Simulation summary

r2SCAN meta-GGA run on La2N4SrTi (space group Cmcm, no. 63) finished: E_above_hull = 99 meV per atom, energy of cohesion = 5.66 eV atom⁻¹, crystal density = 5.50 g/cc
DFT (PBEsol) run on BiCsInLi (space group R3m, no. 160) finished: formation energy from the elements = -0.3 eV atom⁻¹
r2SCAN+D3 run on germanium-silicon-selenium glass (36 at.% Ge, 8 at.% Si and 56 at.% Se) (remark: a learned potential made the glass) finished: formation energy = -0.200 eV atom⁻¹
r2SCAN+rVV10 and r2SCAN run on ordered Ga0.75Al0.25Sb (space group P-43m, no. 215) finished: centre wavenumber of the strongest Raman band = 220 cm-1, Raman peak area percent (strongest line) = 67, absolute Raman scattering efficiency of the strongest line = 14000 ×10⁻⁹ per cm per sr, combined scattering efficiency of all Raman-active modes = 20000 ×10⁻⁹ per cm per sr, average high-frequency dielectric constant ε∞ = 13.64